First-principles data

According to r2SCAN+rVV10 shifted to the HSE06 gap, tetragonal LaNpO2I2 [P4mm, #99] has an onset of direct absorption at 1 per μm of 3.28 eV, a calculated onset above band gap of 0.23 eV, an onset of direct absorption at 10 per μm of 3.96 eV, a direct absorption at 589 nm of 0.00 per μm and an efficiency of an ideal solar cell 0.5 μm thick by direct absorption of 2.1 %.

At the r2SCAN shifted to the HSE06 gap level, monoclinic Sr3B2S6 [C2/c, #15] shows an onset of direct absorption at 1 per μm of 4.13 eV, a calculated onset above band gap of 0.83 eV, an onset of direct absorption at 10 per μm of 4.62 eV, a direct absorption at 589 nm of 0.00 per μm and an efficiency of an ideal solar cell 0.5 μm thick by direct absorption of 0.3 %.

According to r2SCAN shifted to the HSE06 gap, orthorhombic KPbInF6 [Imma, #74] has an onset of direct absorption at 1 per μm of 5.65 eV, a calculated onset above band gap of 0.54 eV, an onset of direct absorption at 10 per μm of 5.99 eV, a direct absorption at 589 nm of 0.00 per μm and an efficiency of an ideal solar cell 0.5 μm thick by direct absorption of 0.0 %.

At the r2SCAN shifted to the HSE06 gap level, Na2S2O3 [P21/c] shows an onset of direct absorption at 1 per μm of 5.80 eV, a calculated onset above band gap of 0.12 eV, an onset of direct absorption at 10 per μm of 6.15 eV, a direct absorption at 589 nm of 0.00 per μm and an efficiency of an ideal solar cell 0.5 μm thick by direct absorption of 0.0 %.

According to r2SCAN shifted to the HSE06 gap, monoclinic Cs3YAc2O6 [C2/m, #12] has an onset of direct absorption at 1 per μm of 4.07 eV, a calculated onset above band gap of 0.24 eV, an onset of direct absorption at 10 per μm of 5.77 eV, a direct absorption at 589 nm of 0.00 per μm and an efficiency of an ideal solar cell 0.5 μm thick by direct absorption of 0.0 %.

At the r2SCAN+U shifted to the HSE06 gap level, monoclinic KTi(SO4)2·H2O [P21/m, #11] shows an onset of direct absorption at 1 per μm of 5.21 eV, a calculated onset above band gap of 2.03 eV, an onset of direct absorption at 10 per μm of 5.56 eV, a direct absorption at 589 nm of 0.00 per μm and an efficiency of an ideal solar cell 0.5 μm thick by direct absorption of 0.5 %.

At the r2SCAN+rVV10 shifted to the HSE06 gap level, rhombohedral RbAcSeS [R3m, #160] shows an onset of direct absorption at 1 per μm of 3.77 eV, a calculated onset above band gap of 0.15 eV, an onset of direct absorption at 10 per μm of 3.95 eV, a direct absorption at 589 nm of 0.00 per μm and an efficiency of an ideal solar cell 0.5 μm thick by direct absorption of 0.3 %.

At the r2SCAN+rVV10 shifted to the HSE06 gap level, triclinic C4H6ClLiO6 [P-1, #2] shows an onset of direct absorption at 1 per μm of 7.15 eV, a calculated onset above band gap of 0.07 eV, an onset of direct absorption at 10 per μm of 7.63 eV, a direct absorption at 589 nm of 0.00 per μm and an efficiency of an ideal solar cell 0.5 μm thick by direct absorption of 0.0 %.

At the r2SCAN+rVV10 shifted to the HSE06 gap level, monoclinic Rb3TbAc2Se6 [C2/m, #12] (remark: 4f levels left out) shows an onset of direct absorption at 1 per μm of 3.42 eV, a calculated onset above band gap of 0.32 eV, an onset of direct absorption at 10 per μm of 3.59 eV, a direct absorption at 589 nm of 0.00 per μm and an efficiency of an ideal solar cell 0.5 μm thick by direct absorption of 1.5 %.

At the r2SCAN+rVV10 shifted to the HSE06 gap level, triclinic C12H12Eu2O16 [P-1, #2] shows an onset of direct absorption at 1 per μm of 2.83 eV, a calculated onset above band gap of 0.01 eV, an onset of direct absorption at 10 per μm of 2.85 eV, a direct absorption at 589 nm of 0.00 per μm and an efficiency of an ideal solar cell 0.5 μm thick by direct absorption of 6.4 %.

According to r2SCAN+rVV10 shifted to the HSE06 gap, tetragonal GaNbO4 (gallium niobate) [I-4, #82] has an onset of direct absorption at 1 per μm of 6.86 eV, a calculated onset above band gap of 0.24 eV, an onset of direct absorption at 10 per μm of 6.90 eV, a direct absorption at 589 nm of 0.00 per μm and an efficiency of an ideal solar cell 0.5 μm thick by direct absorption of 0.0 %.

At the r2SCAN shifted to the HSE06 gap+SOC level, rhombohedral Ca3Pb(CO3)4 [R32, #155] shows an onset of direct absorption at 1 per μm of 4.96 eV, a calculated onset above band gap of 0.02 eV, an onset of direct absorption at 10 per μm of 5.07 eV, a direct absorption at 589 nm of 0.00 per μm and an efficiency of an ideal solar cell 0.5 μm thick by direct absorption of 0.0 %.

According to r2SCAN+rVV10 shifted to the HSE06 gap, monoclinic (NH4)3(HSO4)(SO4) [C2, #5] has an onset of direct absorption at 1 per μm of 8.50 eV, a calculated onset above band gap of 1.52 eV, an onset of direct absorption at 10 per μm of 9.37 eV, a direct absorption at 589 nm of 0.00 per μm and an efficiency of an ideal solar cell 0.5 μm thick by direct absorption of 0.0 %.

According to r2SCAN shifted to the HSE06 gap, NaTl(BH4)2 [R-3m] has an onset of direct absorption at 1 per μm of 5.80 eV, a calculated onset above band gap of 0.81 eV, an onset of direct absorption at 10 per μm of 5.91 eV, a direct absorption at 589 nm of 0.00 per μm and an efficiency of an ideal solar cell 0.5 μm thick by direct absorption of 0.0 %.

At the r2SCAN+rVV10 shifted to the HSE06 gap level, Ag2Te2O5 [Ima2] shows an onset of direct absorption at 1 per μm of 3.42 eV, a calculated onset above band gap of 0.31 eV, an onset of direct absorption at 10 per μm of 3.95 eV, a direct absorption at 589 nm of 0.00 per μm and an efficiency of an ideal solar cell 0.5 μm thick by direct absorption of 1.4 %.

According to r2SCAN+U shifted to the HSE06 gap, trigonal K3MgV2F9 [P-3m1, #164] has an onset of direct absorption at 1 per μm of 5.82 eV, a calculated onset above band gap of 1.87 eV, an onset of direct absorption at 10 per μm of 5.85 eV, a direct absorption at 589 nm of 0.00 per μm and an efficiency of an ideal solar cell 0.5 μm thick by direct absorption of 0.0 %.

According to r2SCAN shifted to the HSE06 gap, CsCdScO3 [Cmcm] has an onset of direct absorption at 1 per μm of 4.66 eV, a calculated onset above band gap of 0.67 eV, an onset of direct absorption at 10 per μm of 5.30 eV, a direct absorption at 589 nm of 0.00 per μm and an efficiency of an ideal solar cell 0.5 μm thick by direct absorption of 0.0 %.

According to r2SCAN+U shifted to the HSE06 gap, NaSr2CrF8 [P21/c] has an onset of direct absorption at 1 per μm of 6.06 eV, a calculated onset above band gap of 0.11 eV, an onset of direct absorption at 10 per μm of 8.48 eV, a direct absorption at 589 nm of 0.00 per μm and an efficiency of an ideal solar cell 0.5 μm thick by direct absorption of 0.0 %.

At the r2SCAN shifted to the HSE06 gap+SOC level, trigonal PbHfCl6 [P-31c, #163] shows an onset of direct absorption at 1 per μm of 4.66 eV, a calculated onset above band gap of 0.03 eV, an onset of direct absorption at 10 per μm of 4.66 eV, a direct absorption at 589 nm of 0.00 per μm and an efficiency of an ideal solar cell 0.5 μm thick by direct absorption of 0.0 %.

At the r2SCAN+rVV10 shifted to the HSE06 gap level, Pb3WO6 [P21/c] shows an onset of direct absorption at 1 per μm of 3.46 eV, a calculated onset above band gap of 0.41 eV, an onset of direct absorption at 10 per μm of 3.77 eV, a direct absorption at 589 nm of 0.00 per μm and an efficiency of an ideal solar cell 0.5 μm thick by direct absorption of 1.5 %.

According to r2SCAN shifted to the HSE06 gap+SOC, orthorhombic NaLi2I2Br [Cmc21, #36] has an onset of direct absorption at 1 per μm of 4.93 eV, a calculated onset above band gap of 0.06 eV, an onset of direct absorption at 10 per μm of 6.03 eV, a direct absorption at 589 nm of 0.00 per μm and an efficiency of an ideal solar cell 0.5 μm thick by direct absorption of 0.0 %.

According to r2SCAN+rVV10 shifted to the HSE06 gap, C11H10N4 [P-1] has an onset of direct absorption at 1 per μm of 3.83 eV, a calculated onset above band gap of 0.08 eV, an onset of direct absorption at 10 per μm of 4.00 eV, a direct absorption at 589 nm of 0.00 per μm and an efficiency of an ideal solar cell 0.5 μm thick by direct absorption of 0.2 %.

According to r2SCAN shifted to the HSE06 gap, rhombohedral Mg2AlVO6 [R3, #146] has an onset of direct absorption at 1 per μm of 3.56 eV, a calculated onset above band gap of 0.09 eV, an onset of direct absorption at 10 per μm of 3.69 eV, a direct absorption at 589 nm of 0.00 per μm and an efficiency of an ideal solar cell 0.5 μm thick by direct absorption of 1.0 %.

At the r2SCAN+rVV10 shifted to the HSE06 gap level, monoclinic Al2Si2O5(OH)4 [Cc, #9] shows an onset of direct absorption at 1 per μm of 7.32 eV, a calculated onset above band gap of 0.18 eV, an onset of direct absorption at 10 per μm of 9.16 eV, a direct absorption at 589 nm of 0.00 per μm and an efficiency of an ideal solar cell 0.5 μm thick by direct absorption of 0.0 %.

At the r2SCAN+rVV10 shifted to the HSE06 gap level, triclinic Pr(NH2SO3)3·2H2O [P-1, #2] (remark: 4f levels left out) shows an onset of direct absorption at 1 per μm of 7.48 eV, a calculated onset above band gap of 0.06 eV, an onset of direct absorption at 10 per μm of 7.73 eV, a direct absorption at 589 nm of 0.00 per μm and an efficiency of an ideal solar cell 0.5 μm thick by direct absorption of 0.0 %.

According to r2SCAN shifted to the HSE06 gap, monoclinic BaNb2N4 [Cc, #9] has an onset of direct absorption at 1 per μm of 3.37 eV, a calculated onset above band gap of 0.20 eV, an onset of direct absorption at 10 per μm of 3.52 eV, a direct absorption at 589 nm of 0.00 per μm and an efficiency of an ideal solar cell 0.5 μm thick by direct absorption of 1.8 %.

According to r2SCAN shifted to the HSE06 gap, tetragonal Rb3Cr(O2)4 [I-42m, #121] has an onset of direct absorption at 1 per μm of 3.98 eV, a calculated onset above band gap of 0.03 eV, an onset of direct absorption at 10 per μm of 4.29 eV, a direct absorption at 589 nm of 0.00 per μm and an efficiency of an ideal solar cell 0.5 μm thick by direct absorption of 0.0 %.

At the r2SCAN shifted to the HSE06 gap level, monoclinic NaSnBrF2 [P21/m, #11] shows an onset of direct absorption at 1 per μm of 4.23 eV, a calculated onset above band gap of 0.09 eV, an onset of direct absorption at 10 per μm of 4.51 eV, a direct absorption at 589 nm of 0.00 per μm and an efficiency of an ideal solar cell 0.5 μm thick by direct absorption of 0.0 %.

According to r2SCAN+U shifted to the HSE06 gap, tetragonal CuGaCrO4 [P4122, #91] has an onset of direct absorption at 1 per μm of 3.37 eV, a calculated onset above band gap of 0.09 eV, an onset of direct absorption at 10 per μm of 4.22 eV, a direct absorption at 589 nm of 0.00 per μm and an efficiency of an ideal solar cell 0.5 μm thick by direct absorption of 1.0 %.

At the r2SCAN+U shifted to the HSE06 gap level, ScCrO3 [Pnma] shows an onset of direct absorption at 1 per μm of 4.61 eV, a calculated onset above band gap of 0.26 eV, an onset of direct absorption at 10 per μm of 4.96 eV, a direct absorption at 589 nm of 0.00 per μm and an efficiency of an ideal solar cell 0.5 μm thick by direct absorption of 0.0 %.

At the r2SCAN+U shifted to the HSE06 gap level, MnGeF4 [Pmn21] shows an onset of direct absorption at 1 per μm of 5.73 eV, a calculated onset above band gap of 0.64 eV, an onset of direct absorption at 10 per μm of 5.99 eV, a direct absorption at 589 nm of 0.00 per μm and an efficiency of an ideal solar cell 0.5 μm thick by direct absorption of 0.0 %.

According to r2SCAN shifted to the HSE06 gap, monoclinic Na3NdBi2S6 [C2/m, #12] (remark: 4f levels left out) has an onset of direct absorption at 1 per μm of 3.30 eV, a calculated onset above band gap of 0.41 eV, an onset of direct absorption at 10 per μm of 3.42 eV, a direct absorption at 589 nm of 0.00 per μm and an efficiency of an ideal solar cell 0.5 μm thick by direct absorption of 2.3 %.